With r2SCAN with HSE06 band edges, we obtain for Liᵢ in 2H-Si (in the growth that favours it most) a formation energy with Fermi level at valence band top (charge +1) of -0.05 eV and a formation energy with Fermi level at valence band top (charge 0) of 0.90 eV. Calculations on V_Ga in ordered In₀.₂₅Ga₀.₇₅Se in P6₃mc (site 2a at 0 0 0.08, in the growth that favours it most) with r2SCAN+rVV10 with HSE06 band edges yield a formation energy with Fermi level at valence band top (charge 0) of 1.67 eV and a formation energy with Fermi level at valence band top (charge -1) of 1.73 eV. With r2SCAN with HSE06 band edges, we obtain for N_S in S2 Sc2 Se1 in Immm (in the growth that favours it most) a formation energy with Fermi level at valence band top (charge +2) of 1.94 eV, a formation energy with Fermi level at valence band top (charge 0) of 2.09 eV and a formation energy with Fermi level at valence band top (charge -1) of 2.24 eV. With r2SCAN with HSE06 band edges, we obtain for V_O in orthorhombic LaYO₃ in Pnma (site 8d at 0.19 0.57 0.69, in the growth that favours it most) (remark: further charges may be stable) a formation energy with Fermi level at valence band top (charge +2) of -6.83 eV, a formation energy with Fermi level at valence band top (charge +1) of -3.56 eV, a formation energy with Fermi level at valence band top (charge 0) of 0.72 eV and a formation energy with Fermi level at valence band top (charge -1) of 6.03 eV. With r2SCAN with HSE06 band edges, we obtain for La_Sr in Al1 Ba1 F1 O4 Sr2 in I4/mcm (in the growth that favours it most) (remark: further charges may be stable) a formation energy with Fermi level at valence band top (charge +1) of -3.58 eV and a formation energy with Fermi level at valence band top (charge -1) of 7.67 eV. Calculations on Mg_La in pyrochlore La₂Hf₂O₇ (in the growth that favours it most) with r2SCAN with HSE06 band edges yield a formation energy with Fermi level at valence band top (charge +1) of 1.86 eV, a formation energy with Fermi level at valence band top (charge 0) of 2.18 eV and a formation energy with Fermi level at valence band top (charge -1) of 3.06 eV. With r2SCAN+rVV10 with HSE06 band edges, we obtain for As on Se's site in CdAlAsSe in R3m (in the growth that favours it most) (remark: further charges may be stable) a formation energy with Fermi level at valence band top (charge +1) of 1.12 eV, a formation energy with Fermi level at valence band top (charge 0) of 0.81 eV and a formation energy with Fermi level at valence band top (charge -1) of 1.52 eV. With r2SCAN with HSE06 band edges, we obtain for Zr vacancy in Ba2ZrTiO6 in Fm-3m (in the growth that favours it most) a formation energy with Fermi level at valence band top (charge +1) of 3.19 eV, a formation energy with Fermi level at valence band top (charge -1) of 6.01 eV and a formation energy with Fermi level at valence band top (charge -4) of 8.93 eV. Calculations on La on Sr's site in SrNH in Pnma (in the growth that favours it most) with r2SCAN with HSE06 band edges yield a formation energy with Fermi level at valence band top (charge +1) of -1.53 eV and a formation energy with Fermi level at valence band top (charge 0) of 1.64 eV. Calculations on Pm_Pb in β-PbO (in the growth that favours it most) with r2SCAN+rVV10 with HSE06 band edges yield a formation energy with Fermi level at valence band top (charge 0) of 2.32 eV and a formation energy with Fermi level at valence band top (charge -1) of 5.37 eV. With r2SCAN with HSE06 band edges, we obtain for Sr on K's site in scheelite-type KTcO4 in I41/a (in the growth that favours it most) (remark: further charges may be stable; Its formation energy is below zero at every Fermi level, so either the crystal takes up this defect in bulk, or a competing phase that would limit it isn't listed) a formation energy with Fermi level at valence band top (charge +1) of -3.75 eV and a formation energy with Fermi level at valence band top (charge 0) of -0.44 eV. With r2SCAN+rVV10 with HSE06 band edges, we obtain for F_S in Mg₂Al₂S₅ (magnesium aluminum sulfide) in P3̄m1 (site 2d at 1/3 2/3 0.81, in the growth that favours it most) a formation energy with Fermi level at valence band top (charge +1) of -1.17 eV and a formation energy with Fermi level at valence band top (charge -1) of 3.93 eV.